formula  symmetry  method  result
C6H38B2MgN18  R-3  r2SCAN+rVV10  electron density of states mass 1.6 m_e; effective density of conduction states at 300 K 5.1e+19 per cm³; distance to the next conduction band 0.30 eV; hole mass 8.0 m_e; hole density of states mass 7.6 m_e; effective density of valence states at 300 K 5.2e+20 per cm³
C7H5AlCl2O2  P-1  r2SCAN+rVV10  electron density of states mass 9.2 m_e; effective density of conduction states at 300 K 7e+20 per cm³; distance to the next conduction band 0.07 eV; hole mass 13 m_e; hole density of states mass 14 m_e; effective density of valence states at 300 K 1.3e+21 per cm³
α-LiNH2  I-4  r2SCAN  electron density of states mass 0.56 m_e; effective density of conduction states at 300 K 1.1e+19 per cm³; distance to the next conduction band 1.67 eV; hole mass 6.9 m_e; hole density of states mass 11 m_e; effective density of valence states at 300 K 9.2e+20 per cm³
NiMn(PO4)2  R3  r2SCAN+U  electron density of states mass 5.7 m_e; effective density of conduction states at 300 K 3.4e+20 per cm³; distance to the next conduction band of its spin 0.00 eV; distance to the conduction bottom of the other spin 0.09 eV; hole mass 17 m_e; hole density of states mass 12 m_e
RbTl2Zn2F7  I4/mmm  r2SCAN  electron density of states mass 3.5 m_e; effective density of conduction states at 300 K 1.6e+20 per cm³; distance to the next conduction band 0.00 eV; hole mass 2.0 m_e; hole density of states mass 5.0 m_e; effective density of valence states at 300 K 2.8e+20 per cm³
magnesium sulfide MgS  P6_3/m  r2SCAN+rVV10  electron density of states mass 0.34 m_e; effective density of conduction states at 300 K 5e+18 per cm³; distance to the next conduction band 0.87 eV; hole mass 4.6 m_e; hole density of states mass 9.7 m_e; effective density of valence states at 300 K 7.6e+20 per cm³
RbPuBr6  C2/m  r2SCAN+rVV10  electron density of states mass 3.9 m_e; effective density of conduction states at 300 K 1.9e+20 per cm³; distance to the next conduction band of its spin 0.28 eV; hole mass 1.3 m_e; hole density of states mass 1.2 m_e; effective density of valence states at 300 K 3.1e+19 per cm³
cesium sodium osmium oxide Cs3NaOs2O8  P-3m1  r2SCAN  electron density of states mass 6.6 m_e; effective density of conduction states at 300 K 4.2e+20 per cm³; distance to the next conduction band of its spin 0.01 eV; hole mass 18 m_e; hole density of states mass 15 m_e; effective density of valence states at 300 K 1.4e+21 per cm³
cesium mercury fluoride Cs2HgF4  I4/mmm  r2SCAN  electron density of states mass 0.63 m_e; effective density of conduction states at 300 K 1.3e+19 per cm³; distance to the next conduction band 3.68 eV; hole mass 1.1 m_e; hole density of states mass 2.7 m_e; effective density of valence states at 300 K 1.1e+20 per cm³
Na2GaRhO4  P2/m  r2SCAN  electron density of states mass 0.86 m_e; effective density of conduction states at 300 K 2e+19 per cm³; distance to the next conduction band 1.01 eV; hole mass 2.5 m_e; hole density of states mass 3.1 m_e; effective density of valence states at 300 K 1.4e+20 per cm³
cesium niobium chloride Cs2NbCl6  Fm-3m  r2SCAN+rVV10  electron density of states mass 5.1 m_e; effective density of conduction states at 300 K 2.9e+20 per cm³; distance to the next conduction band of its spin 0.00 eV; distance to the conduction bottom of the other spin 0.44 eV; hole mass 11 m_e; hole density of states mass 11 m_e
rubidium neodymium tin bromide RbNdSnBr6  P312  r2SCAN+rVV10  electron density of states mass 3.9 m_e; effective density of conduction states at 300 K 2e+20 per cm³; distance to the next conduction band 0.08 eV; hole mass 4.6 m_e; hole density of states mass 5.3 m_e; effective density of valence states at 300 K 3.1e+20 per cm³
TlInPo2  I4/mcm  r2SCAN+rVV10  electron density of states mass 0.36 m_e; effective density of conduction states at 300 K 5.5e+18 per cm³; distance to the next conduction band 1.52 eV; hole mass 0.36 m_e; hole density of states mass 0.43 m_e; effective density of valence states at 300 K 7e+18 per cm³
NH4B3O5  C2/c  r2SCAN  electron density of states mass 0.63 m_e; effective density of conduction states at 300 K 1.2e+19 per cm³; distance to the next conduction band 1.23 eV; hole mass 4.3 m_e; hole density of states mass 5.0 m_e; effective density of valence states at 300 K 2.8e+20 per cm³
thallium promethium dysprosium selenide Tl3PmDy2Se6  C2/m  r2SCAN+rVV10  electron density of states mass 3.1 m_e; effective density of conduction states at 300 K 1.4e+20 per cm³; distance to the next conduction band 0.06 eV; hole mass 0.28 m_e; hole density of states mass 0.30 m_e; effective density of valence states at 300 K 4.1e+18 per cm³
Tb2ErN3  P-3m1  r2SCAN  electron density of states mass 0.54 m_e; effective density of conduction states at 300 K 1e+19 per cm³; distance to the next conduction band 3.49 eV; hole mass 0.47 m_e; hole density of states mass 1.1 m_e; effective density of valence states at 300 K 2.9e+19 per cm³
Ni2InGeO6  P1  r2SCAN+U  electron density of states mass 8.3 m_e; effective density of conduction states at 300 K 6e+20 per cm³; distance to the next conduction band of its spin 1.80 eV; hole mass 5.5 m_e; hole density of states mass 6.7 m_e; effective density of valence states at 300 K 4.4e+20 per cm³
RaReH9  P63/mmc  r2SCAN  electron density of states mass 1.5 m_e; effective density of conduction states at 300 K 4.6e+19 per cm³; distance to the next conduction band 0.90 eV; hole mass 1.5 m_e; hole density of states mass 2.3 m_e; effective density of valence states at 300 K 8.9e+19 per cm³
barium manganese tin selenide BaMnSn2Se4  Cmcm  r2SCAN+rVV10  electron density of states mass 0.67 m_e; effective density of conduction states at 300 K 1.4e+19 per cm³; distance to the next conduction band of its spin 0.02 eV; hole mass 0.23 m_e; hole density of states mass 0.23 m_e; effective density of valence states at 300 K 2.7e+18 per cm³
CmHI2  R3m  r2SCAN+rVV10  electron density of states mass 23 m_e; effective density of conduction states at 300 K 2.7e+21 per cm³; distance to the next conduction band of its spin 0.00 eV; hole mass 1.3 m_e; hole density of states mass 1.7 m_e; effective density of valence states at 300 K 5.7e+19 per cm³
RbLiCdTe2  I-4m2  r2SCAN+rVV10  electron density of states mass 0.19 m_e; effective density of conduction states at 300 K 2.1e+18 per cm³; distance to the next conduction band 1.17 eV; hole mass 0.75 m_e; hole density of states mass 2.0 m_e; effective density of valence states at 300 K 7.3e+19 per cm³
C7H12AlBCl6N2  P2_1  r2SCAN+rVV10  electron density of states mass 16 m_e; effective density of conduction states at 300 K 1.6e+21 per cm³; distance to the next conduction band 0.00 eV; hole mass 46 m_e; hole density of states mass 19 m_e; effective density of valence states at 300 K 2e+21 per cm³
potassium nickel chloride KNiCl3  P6_3cm  r2SCAN+U  electron density of states mass 24 m_e; effective density of conduction states at 300 K 3e+21 per cm³; distance to the next conduction band of its spin 0.00 eV; hole mass 8.7 m_e; hole density of states mass 10 m_e; effective density of valence states at 300 K 8.4e+20 per cm³
CoSnF4  P-1  r2SCAN+U  electron density of states mass 16 m_e; effective density of conduction states at 300 K 1.7e+21 per cm³; distance to the next conduction band of its spin 0.00 eV; hole mass 2.7 m_e; hole density of states mass 3.0 m_e; effective density of valence states at 300 K 1.3e+20 per cm³